First-principles data

vdW-DF-cx gives FeCoAl₂ (Pmc2₁) (remark: another spin order may be lower) a magnetic moment of 2.21 μB/formula unit.

r2SCAN+rVV10 predicts that TlAuF₄ (I4/mcm) has a total magnetic moment per formula unit of 0.00 μB.

PBEsol gives UCoSb₂ (P4/nmm) (remark: not the ground state) a magnetic moment of 2.07 μB per formula unit.

r2SCAN gives NdRuSi (P4/nmm) (remark: 4f moments left out) a magnetic moment per formula unit of 0.00 μB.

r2SCAN gives BaCeCl₆ (R3̄) a magnetic moment of 0.00 μB/formula unit.

r2SCAN gives RbYSe₂ (R3̄m) a magnetic moment per formula unit of 0.00 μB.

r2SCAN+U predicts that MgFe₂O(PO₄)₂ (Pnma) has a magnetic moment of 0.00 μB/formula unit.

r2SCAN gives Sr₂SnGeO₆ (I4/m) a magnetic moment per formula unit of 0.00 μB.

PBEsol predicts that Ni3In (P63/mmc) has a total magnetic moment of 0.50 μB per formula unit.

PBEsol+SOC predicts that BaRhAsO₆ (P312) (remark: other calculations of this phase find no net moment) has a total magnetic moment of 1.99 μB per formula unit.

r2SCAN+U gives Ca₂AgNi₂V₂O₈(AsO₄) (Ibca) (remark: the magnetic order is undecided) a magnetic moment of 0.00 μB per formula unit.

r2SCAN gives Ta₄NbRe₅ (Pm) a magnetic moment of 0.00 μB/formula unit.

r2SCAN predicts that YTiGa (P4/nmm) has a total magnetic moment per formula unit of 2.15 μB.

r2SCAN predicts that SrCu₄In₂ (I4/mcm) has a net magnetic moment of 0.00 μB/formula unit.

r2SCAN+D4 gives YAsPoTe₃ (P4mm) a magnetic moment of 0.00 μB/formula unit.

r2SCAN+rVV10 predicts that HfW2O8 (P-31c) has a magnetic moment of 0.00 μB per formula unit.

r2SCAN+rVV10 predicts that Fe10CoPd (C2/m) (remark: another spin order may be lower) has a net moment of 29.88 μB/formula unit.

PBE+D3(BJ) predicts that VSnS₄ (P2/m) (remark: not the ground state) has a total spin moment of 0.00 μB/formula unit.

r2SCAN+U gives K₂V₃O₅ (Cm) a total spin moment of 0.00 μB per formula unit.

r2SCAN gives AgCuAl2O4 (P-6m2) a total magnetic moment of 0.00 μB/formula unit.

r2SCAN+rVV10 gives BaTeF6 (Cm) a total spin moment of 0.00 μB/formula unit.

r2SCAN gives TaW₂Tc (I4̄) a total magnetic moment of 0.00 μB per formula unit.

r2SCANh gives Ag5Cu3S4 (P2/m) a magnetic moment of 0.00 μB/formula unit.

LDA+U gives Li3CuF6 (P21/c) a net moment of 2.0 μB/formula unit.